RbAlS2 [C2/c] | HSE06+BSE | refractive index at 589 nm with excitons 2.064
SrLa2Sn2 [P4/mbm] | AM05 | formation energy -0.67 eV/atom
Li2TeO3 [C2/c], hole carriers | r2SCAN + spin-orbit coupling | Seebeck coefficient at 900 K (doping 1e+18 per cm³) 792 μV/K | Seebeck coefficient at 900 K (doping 1e+19 per cm³) 594 μV/K | Seebeck coefficient at 900 K (doping 1e+20 per cm³) 395 μV/K | Seebeck coefficient at 900 K (doping 1e+21 per cm³) 196 μV/K
Y2MgCu2 [Cmmm] | DFT (r2SCAN) | width of hyperbolic range 0.00 eV | mean interband ε2 from 800 to 2500 nm 40
Cu4Au11Zn9 [Cmmm] | DFT (r2SCAN) | states at the Fermi level per eV per atom of its element (Cu 3d) 0.077 | states at the Fermi level per eV per atom of its element (Au 5d) 0.065 | states at the Fermi level per eV per atom of its element (Zn 3d) 0.005
TiP-type HfP | DFT (r2SCAN) | mean Bader basin volume (Hf) 13.2 Å³ | mean Bader basin volume (P) 22.7 Å³
Cd2ZnTe2Se [Cmc21] | r2SCAN+rVV10 | hole mass (along a) 0.39 m_e | hole mass (along b) 0.90 m_e | hole mass (along c) 1.3 m_e
Ca3Ni2Zn2Sb4 [P-3m1] | DFT (r2SCAN) | plasma frequency 2.95 eV | rms Fermi velocity 4.44 ×10⁵ m/s | resistivity times mean free path 28.6 ×10⁻¹⁶ Ω m² | lowest plasma frequency 0.42 eV | highest plasma frequency 3.60 eV | resistivity times mean free path along best axis 19.3 ×10⁻¹⁶ Ω m²
YSc5S6 [C2/m] | DFT (r2SCAN) (remark: metallic, and in good metals electrons carry most of the heat) | bulk over shear modulus 1.84 | longitudinal sound speed 6.86 km/s | transverse sound speed 3.85 km/s | mean sound speed 4.29 km/s | Debye temperature 485 K | minimum lattice thermal conductivity 1.2 W/(m K)
La4RuAu [Cmmm] | DFT (PBEsol) | volume 33.8 Å³/atom
RbLiLaBr5 [C2/c] | r2SCAN+rVV10 shifted to the HSE06 gap | refractive index at long wavelengths 1.72 | electronic permittivity 2.95 | refractive index at 589 nm 1.75 | birefringence at long wavelengths 0.027 | birefringence at 589 nm 0.029 | Abbe number 32
Cs2PbMgI6 [Fm-3m] | r2SCAN shifted to the HSE06 gap + spin-orbit coupling | refractive index at long wavelengths 2.12 | electronic permittivity 4.51 | refractive index at 589 nm 2.31 | onset of direct absorption at 1 per μm 2.70 eV | computed onset above band gap 0.33 eV | onset of direct absorption at 10 per μm 2.88 eV
MnCo3Ga4 [P4/mmm], (001) facet, Ga termination above Co, Ga, Co, Ga and Co | DFT (r2SCAN) | work function 3.97 eV
Li2Mg3Si2 [R3m], (01-12) facet | r2SCAN+rVV10 | surface energy 0.78 J/m2
BaSr(SeO4)2 [R-3], n-type carriers | r2SCAN + spin-orbit coupling | highest power factor over relaxation time (300 K) 3.0 ×10¹⁰ W/(m K² s) | highest power factor over relaxation time (600 K) 8.2 ×10¹⁰ W/(m K² s) | highest power factor over relaxation time (900 K) 14 ×10¹⁰ W/(m K² s)
Mg5Ni [Pmma] | DFT (r2SCAN) | interband ε2 (0.5 eV) 146 | interband ε2 (0.75 eV) 73 | interband ε2 (1 eV) 44 | interband ε2 (1.25 eV) 35 | interband ε2 (1.5 eV) 27 | interband ε2 (2 eV) 21
cubic Ca(111) on hexagonal Ti2AlN(0001) | r2SCAN+rVV10 | work of separation 2.29 J/m² | shortest distance across 3.01 Å | contact potential -1.75 eV
orthorhombic ScSi(010) on cubic CaO(100) | r2SCAN+rVV10 | shortest distance across 2.38 Å | interface dipole 2.08 eV
LaYAsS [R3m] | r2SCAN+rVV10 | unscreened plasma energy of free electrons 4.54 eV | least unscreened plasma energy over polarisations 4.37 eV | lowest plasmon 1.63 eV | width of clear window above plasmon 0.46 eV | sunlight absorbed by an opaque piece 54 % | daylight through a 10 nm film 68 %
tetragonal Pt2Si | DFT (LDA) | formation energy -0.76 eV/atom [experiment: formation enthalpy -213 kJ/mol (298 K)]
Zr3Pt3In2Al [Amm2] | DFT (r2SCAN) | mean Bader charge (Zr) 1.72 e | mean Bader charge (Pt) -2.38 e | mean Bader charge (In) 0.09 e | mean Bader charge (Al) 1.80 e
AgCuCdSiSe4 [I-4], Se vacancy | DD-RSH-CAM | transition level above valence band (+2/0) 0.63 eV | transition level below conduction band (+2/0) 1.22 eV | transition level above valence band (0/-1) 1.82 eV | transition level below conduction band (0/-1) 0.03 eV
Ti4AgIn5 [P4/mmm] | DFT (r2SCAN) | states at the Fermi level 0.58 per eV per atom
CaIn2Ga [P4/mmm] | DFT (r2SCAN) | resistivity times mean free path along worst axis 10.8 ×10⁻¹⁶ Ω m²
Zr3NbSe8 [P-6m2] | GFN1-xTB (tight binding) (remark: doubtful: it relaxed to a cell whose proportions differ from the given one's by over 8%) | volume 22.4 Å³/atom
Ti3Mo5 [P4/mmm] | DFT (PBEsol) | density of states within about 0.2 eV of the Fermi level 1.042 states/eV per atom | energy relative to the Cmmm structure -43.58 meV/atom
Hf3Ti3CoTe2 [P-62m] | DFT (r2SCAN) | shear modulus 70.3 GPa | Young's modulus 179 GPa | Poisson ratio 0.27 | density 9.78 g/cm³ | hydrostatic bulk modulus 130 GPa | universal anisotropy index 0.23
TaNiSi [P2_1/m] | DFT (r2SCAN) | mean interband ε2 from 800 to 2500 nm 33
Cd2TeS [P-4m2] | hybrid DFT (HSE06) | computed least direct gap 1.34 eV
Li2CdGeF8 [Cmmm] | DFT (r2SCAN) | energy above hull 68 meV/atom | cohesive energy 4.04 eV/atom | density 4.19 g/cm³
Nb4NiSi [I422] | DFT (r2SCAN) | quadrupole coupling size (Ni) 4.71 MHz | highest NQR line (Ni) 2.35 MHz | field gradient Vzz (Si) 2.04 ×10²¹ V/m² | field gradient's asymmetry (Si) 0.00
BeGeAsP [I2_12_12_1] | DFT (r2SCAN) (remark: signs depend on the cell's orientation) | Pockels coefficient (r63) 1.27 pm/V | Pockels coefficient (r41) 1.19 pm/V | Pockels coefficient (r52) 1.11 pm/V